tetragonal WNiIr2 (P4/mmm, tetragonal) by r²SCAN -> unit cell volume (Z = 1) 54.84 Å³
GdZnAsO (R-3m) by PBEsol -> unit cell volume (hexagonal axes, Z = 6) 416.7 Å³
spinel Y2ZnS4 by r²SCAN -> unit cell volume (Z = 8) 1322 Å³
tetragonal Mo4N3 (I4/mmm, tetragonal) by SevenNet-0 (machine-learned potential) -> unit cell volume (Z = 2) 158.1 Å³